With r2SCAN+rVV10, we obtain for tetragonal BiGaIn2 (space group #123) a plasma energy of 8.39 eV, an rms Fermi velocity ⟨v_F²⟩^(1/2) of 12.1 ×10⁵ m/s, a bulk resistivity × electron mean free path of 9.01 ×10⁻¹⁶ Ω m², a lowest plasma frequency ωp of 7.69 eV, a maximum Drude plasma frequency of 8.71 eV and a ρ × λ (best axis) of 8.59 ×10⁻¹⁶ Ω m².

Calculations on orthorhombic GaSc2Te (space group #63) with r²SCAN yield a plasma energy of 2.57 eV, an rms Fermi velocity ⟨v_F²⟩^(1/2) of 2.91 ×10⁵ m/s, a bulk resistivity × electron mean free path of 23.3 ×10⁻¹⁶ Ω m², a lowest plasma frequency ωp of 1.72 eV, a maximum Drude plasma frequency of 3.41 eV and a ρ × λ (best axis) of 13.6 ×10⁻¹⁶ Ω m².

Calculations on SnMo6S8 (space group R-3) with r²SCAN yield a plasma energy of 1.62 eV, an rms Fermi velocity ⟨v_F²⟩^(1/2) of 1.62 ×10⁵ m/s, a bulk resistivity × electron mean free path of 33.1 ×10⁻¹⁶ Ω m², a lowest plasma frequency ωp of 1.49 eV, a maximum Drude plasma frequency of 1.84 eV and a ρ × λ (best axis) of 27.5 ×10⁻¹⁶ Ω m².

With r²SCAN, we obtain for MgHf2Ru5B2 (space group P4/mbm) a plasma energy of 3.49 eV, an rms Fermi velocity ⟨v_F²⟩^(1/2) of 2.79 ×10⁵ m/s, a bulk resistivity × electron mean free path of 12.6 ×10⁻¹⁶ Ω m², a lowest plasma frequency ωp of 2.61 eV, a maximum Drude plasma frequency of 4.79 eV and a ρ × λ (best axis) of 7.58 ×10⁻¹⁶ Ω m².

With r²SCAN, we obtain for orthorhombic Pd2RuTe2 (space group #72) a plasma energy of 2.60 eV, an rms Fermi velocity ⟨v_F²⟩^(1/2) of 3.30 ×10⁵ m/s, a bulk resistivity × electron mean free path of 26.5 ×10⁻¹⁶ Ω m², a lowest plasma frequency ωp of 2.35 eV, a maximum Drude plasma frequency of 2.99 eV and a ρ × λ (best axis) of 22.3 ×10⁻¹⁶ Ω m².

With r2SCAN+rVV10, we obtain for rhombohedral BiLa4Te3 (space group #166) a plasma energy of 3.84 eV, an rms Fermi velocity ⟨v_F²⟩^(1/2) of 5.86 ×10⁵ m/s, a bulk resistivity × electron mean free path of 20.7 ×10⁻¹⁶ Ω m², a lowest plasma frequency ωp of 3.48 eV, a maximum Drude plasma frequency of 4.01 eV and a ρ × λ (best axis) of 18.9 ×10⁻¹⁶ Ω m².

Calculations on NbMn2Al5 (space group I4/mmm) with r²SCAN yield a plasma energy of 2.93 eV, an rms Fermi velocity ⟨v_F²⟩^(1/2) of 3.41 ×10⁵ m/s, a bulk resistivity × electron mean free path of 21.7 ×10⁻¹⁶ Ω m², a lowest plasma frequency ωp of 2.53 eV, a maximum Drude plasma frequency of 3.12 eV and a ρ × λ (best axis) of 19.6 ×10⁻¹⁶ Ω m².

With r²SCAN, we obtain for orthorhombic Mg2Sc2Y3 (space group #65) a plasma energy of 1.79 eV, an rms Fermi velocity ⟨v_F²⟩^(1/2) of 2.23 ×10⁵ m/s, a bulk resistivity × electron mean free path of 40.4 ×10⁻¹⁶ Ω m², a lowest plasma frequency ωp of 1.02 eV, a maximum Drude plasma frequency of 2.65 eV and a ρ × λ (best axis) of 21.3 ×10⁻¹⁶ Ω m².

Calculations on Hf5Sn3S (space group P63/mcm) with r²SCAN yield a plasma energy of 2.62 eV, an rms Fermi velocity ⟨v_F²⟩^(1/2) of 3.77 ×10⁵ m/s, a bulk resistivity × electron mean free path of 30.0 ×10⁻¹⁶ Ω m², a lowest plasma frequency ωp of 2.12 eV, a maximum Drude plasma frequency of 3.41 eV and a ρ × λ (best axis) of 18.3 ×10⁻¹⁶ Ω m².

Calculations on orthorhombic Cu5ZnZr6 (space group #71) with r²SCAN yield a plasma energy of 3.42 eV, an rms Fermi velocity ⟨v_F²⟩^(1/2) of 3.97 ×10⁵ m/s, a bulk resistivity × electron mean free path of 17.8 ×10⁻¹⁶ Ω m², a lowest plasma frequency ωp of 3.34 eV, a maximum Drude plasma frequency of 3.47 eV and a ρ × λ (best axis) of 17.4 ×10⁻¹⁶ Ω m².

Calculations on orthorhombic Co2Y3 (space group #58) with r²SCAN yield a plasma energy of 1.08 eV, an rms Fermi velocity ⟨v_F²⟩^(1/2) of 1.26 ×10⁵ m/s, a bulk resistivity × electron mean free path of 60.3 ×10⁻¹⁶ Ω m², a lowest plasma frequency ωp of 0.99 eV, a maximum Drude plasma frequency of 1.14 eV and a ρ × λ (best axis) of 56.8 ×10⁻¹⁶ Ω m².

Calculations on orthorhombic Al4NiRhY2 (space group #38) with r²SCAN yield a plasma energy of 3.76 eV, an rms Fermi velocity ⟨v_F²⟩^(1/2) of 4.15 ×10⁵ m/s, a bulk resistivity × electron mean free path of 15.8 ×10⁻¹⁶ Ω m², a lowest plasma frequency ωp of 2.96 eV, a maximum Drude plasma frequency of 4.58 eV and a ρ × λ (best axis) of 11.4 ×10⁻¹⁶ Ω m².

Calculations on monoclinic ordered Sr0.5Ca2.5Mn2GaO8 (space group #6) with r2SCAN+U yield a plasma energy of 2.22 eV, an rms Fermi velocity ⟨v_F²⟩^(1/2) of 4.81 ×10⁵ m/s, a bulk resistivity × electron mean free path of 50.8 ×10⁻¹⁶ Ω m², a lowest plasma frequency ωp of 1.18 eV, a maximum Drude plasma frequency of 2.60 eV and a ρ × λ (best axis) of 38.3 ×10⁻¹⁶ Ω m².

Calculations on orthorhombic InMg (space group #51) with r²SCAN yield a plasma energy of 8.49 eV, an rms Fermi velocity ⟨v_F²⟩^(1/2) of 13.5 ×10⁵ m/s, a bulk resistivity × electron mean free path of 9.81 ×10⁻¹⁶ Ω m², a lowest plasma frequency ωp of 8.19 eV, a maximum Drude plasma frequency of 8.69 eV and a ρ × λ (best axis) of 9.42 ×10⁻¹⁶ Ω m².

Calculations on Rh5Sn3 (space group Pbam) with r²SCAN yield a plasma energy of 2.18 eV, an rms Fermi velocity ⟨v_F²⟩^(1/2) of 2.03 ×10⁵ m/s, a bulk resistivity × electron mean free path of 23.0 ×10⁻¹⁶ Ω m², a lowest plasma frequency ωp of 1.99 eV, a maximum Drude plasma frequency of 2.44 eV and a ρ × λ (best axis) of 20.4 ×10⁻¹⁶ Ω m².

Calculations on SrLaIr (space group P21/m) with r²SCAN yield a plasma energy of 2.34 eV, an rms Fermi velocity ⟨v_F²⟩^(1/2) of 3.94 ×10⁵ m/s, a bulk resistivity × electron mean free path of 38.1 ×10⁻¹⁶ Ω m², a lowest plasma frequency ωp of 1.85 eV, a maximum Drude plasma frequency of 2.62 eV and a ρ × λ (best axis) of 32.1 ×10⁻¹⁶ Ω m².